Computed values

Q: What does DFT (r2SCAN) give for rhombohedral Ta₄WC₅ (R-3m, no. 166)?
A: The plasma frequency is 6.85 eV, the rms Fermi velocity is 7.72 ×10⁵ m/s, the resistivity times mean free path is 8.44 ×10⁻¹⁶ Ω m², the lowest plasma frequency is 6.65 eV, the highest plasma frequency is 6.94 eV and the resistivity times mean free path along best axis is 8.16 ×10⁻¹⁶ Ω m².

Q: What does DFT (r2SCAN) give for tetragonal NbFe₅Al₄ (P4/mmm, no. 123)?
A: The plasma frequency is 2.13 eV, the rms Fermi velocity is 2.51 ×10⁵ m/s, the resistivity times mean free path is 29.7 ×10⁻¹⁶ Ω m², the lowest plasma frequency is 1.67 eV, the highest plasma frequency is 2.33 eV and the resistivity times mean free path along best axis is 25.9 ×10⁻¹⁶ Ω m².

Q: What does DFT (r2SCAN) give for YZr4N6 (Cmcm)?
A: The plasma frequency is 2.84 eV, the rms Fermi velocity is 5.97 ×10⁵ m/s, the resistivity times mean free path is 39.9 ×10⁻¹⁶ Ω m², the lowest plasma frequency is 1.49 eV, the highest plasma frequency is 4.34 eV and the resistivity times mean free path along best axis is 18.3 ×10⁻¹⁶ Ω m².

Q: What does DFT (r2SCAN) give for monoclinic Pd₈Ga₂Al (C2/m, no. 12)?
A: The plasma frequency is 4.90 eV, the rms Fermi velocity is 6.17 ×10⁵ m/s, the resistivity times mean free path is 13.7 ×10⁻¹⁶ Ω m², the lowest plasma frequency is 4.75 eV, the highest plasma frequency is 5.17 eV and the resistivity times mean free path along best axis is 11.9 ×10⁻¹⁶ Ω m².

Task: estimate the DFT (r2SCAN) result for tetragonal CaIrGa₅ (P4/mmm, no. 123).
Answer: plasma frequency 4.91 eV, rms Fermi velocity 7.82 ×10⁵ m/s, resistivity times mean free path 16.8 ×10⁻¹⁶ Ω m², lowest plasma frequency 4.67 eV, highest plasma frequency 5.02 eV and resistivity times mean free path along best axis 15.6 ×10⁻¹⁶ Ω m²

Q: What does DFT (r2SCAN) give for orthorhombic LiPd₃Al (Cmcm, no. 63)?
A: The plasma frequency is 6.16 eV, the rms Fermi velocity is 8.97 ×10⁵ m/s, the resistivity times mean free path is 12.3 ×10⁻¹⁶ Ω m², the lowest plasma frequency is 5.96 eV, the highest plasma frequency is 6.47 eV and the resistivity times mean free path along best axis is 11.2 ×10⁻¹⁶ Ω m².

Task: estimate the DFT (r2SCAN) result for monoclinic ZrTi₂Mn₉ (C2/m, no. 12).
Answer: plasma frequency 1.24 eV, rms Fermi velocity 1.19 ×10⁵ m/s, resistivity times mean free path 41.8 ×10⁻¹⁶ Ω m², lowest plasma frequency 1.00 eV, highest plasma frequency 1.38 eV and resistivity times mean free path along best axis 32.6 ×10⁻¹⁶ Ω m²

Q: What does DFT (r2SCAN) give for orthorhombic AgAl₂ (Pmmn, no. 59)?
A: The plasma frequency is 8.31 eV, the rms Fermi velocity is 12.0 ×10⁵ m/s, the resistivity times mean free path is 9.12 ×10⁻¹⁶ Ω m², the lowest plasma frequency is 7.67 eV, the highest plasma frequency is 9.08 eV and the resistivity times mean free path along best axis is 7.76 ×10⁻¹⁶ Ω m².

Q: What does DFT (r2SCAN) give for Y2Ga4Al3 (Cmce)?
A: The plasma frequency is 4.13 eV, the rms Fermi velocity is 6.31 ×10⁵ m/s, the resistivity times mean free path is 19.5 ×10⁻¹⁶ Ω m², the lowest plasma frequency is 3.21 eV, the highest plasma frequency is 4.74 eV and the resistivity times mean free path along best axis is 15.4 ×10⁻¹⁶ Ω m².

Q: What does DFT (r2SCAN) give for cubic MgZrAgZn (F-43m, no. 216)?
A: The plasma frequency is 4.90 eV, the rms Fermi velocity is 6.46 ×10⁵ m/s and the resistivity times mean free path is 13.4 ×10⁻¹⁶ Ω m².

Task: estimate the DFT (r2SCAN) result for cubic Co₃NiSi₈ (Pm-3m, no. 221).
Answer: plasma frequency 6.04 eV, rms Fermi velocity 8.60 ×10⁵ m/s and resistivity times mean free path 12.1 ×10⁻¹⁶ Ω m²

Q: What does DFT (r2SCAN) give for orthorhombic TiNbNi (Fddd, no. 70)?
A: The plasma frequency is 2.51 eV, the rms Fermi velocity is 1.97 ×10⁵ m/s, the resistivity times mean free path is 16.9 ×10⁻¹⁶ Ω m², the lowest plasma frequency is 2.20 eV, the highest plasma frequency is 2.75 eV and the resistivity times mean free path along best axis is 14.8 ×10⁻¹⁶ Ω m².

Task: estimate the DFT (r2SCAN) result for tetragonal Ba₂AuAl₇ (P4mm, no. 99).
Answer: plasma frequency 3.70 eV, rms Fermi velocity 5.99 ×10⁵ m/s, resistivity times mean free path 23.0 ×10⁻¹⁶ Ω m², lowest plasma frequency 3.09 eV, highest plasma frequency 3.97 eV and resistivity times mean free path along best axis 19.8 ×10⁻¹⁶ Ω m²

Task: estimate the DFT (r2SCAN) result for orthorhombic Zr₂Pd₂Au (Cmcm, no. 63).
Answer: plasma frequency 3.39 eV, rms Fermi velocity 3.86 ×10⁵ m/s, resistivity times mean free path 18.0 ×10⁻¹⁶ Ω m², lowest plasma frequency 3.34 eV, highest plasma frequency 3.44 eV and resistivity times mean free path along best axis 16.2 ×10⁻¹⁶ Ω m²

Q: What does r2SCAN+U give for monoclinic Sr₂BiNiO₆ (P2₁/c, no. 14)?
A: The plasma frequency is 0.33 eV, the rms Fermi velocity is 1.60 ×10⁵ m/s, the resistivity times mean free path is 765 ×10⁻¹⁶ Ω m², the lowest plasma frequency is 0.23 eV, the highest plasma frequency is 0.48 eV and the resistivity times mean free path along best axis is 404 ×10⁻¹⁶ Ω m².

Q: What does DFT (r2SCAN) give for B2 YRh (Pm-3m)?
A: The plasma frequency is 4.51 eV, the rms Fermi velocity is 5.83 ×10⁵ m/s and the resistivity times mean free path is 15.1 ×10⁻¹⁶ Ω m².